- BaFe2O4 (space group P6322): GGA-PBEsol net magnetic moment 0.00 μB per formula unit